| Crystal | Space group | Case | Theory | Result |
|---|---|---|---|---|
| As1 Bi1 Cr1 O6 | C2 | - | r2SCAN+U and HSE06 | max. longitudinal piezo coefficient e 2.64 C/m²; piezoelectric coefficient d_33 maximized over crystal orientation 55.1 pC/N; max. shear d coefficient 141 pC/N; magnitude of the hydrostatic piezoelectric coefficient d_h 4.8 pC/N; largest longitudinal open-circuit electric field per unit uniaxial stress 99.5 mV m/N; max. thickness-mode k² 8.4 % |
| As1 S3 Sc6 | P21/m | - | r2SCAN | ħω_p 1.68 eV; Fermi-surface rms average of v_F 1.91 ×10⁵ m/s; interconnect figure of merit ρλ 35.4 ×10⁻¹⁶ Ω m²; smallest principal plasma frequency 1.54 eV; largest principal value of ω_p 1.83 eV; ρλ product along the best axis 32.8 ×10⁻¹⁶ Ω m² |
| Au2 Pd1 Zn2 | R-3m | - | r2SCAN | DOS at the Fermi level (SOC included) 0.21 per eV per atom |
| La3AgSiS7 | P63 | S on Si's site | r2SCAN with HSE06 band edges | (+2/+1) level relative to the valence band maximum 0.67 eV; (+2/+1) level's depth below the conduction band minimum 2.13 eV; (+1/0) level relative to the valence band maximum 1.01 eV; (+1/0) level's depth below the conduction band minimum 1.79 eV; (0/−1) level relative to the valence band maximum 1.67 eV; (0/−1) level's depth below the conduction band minimum 1.13 eV |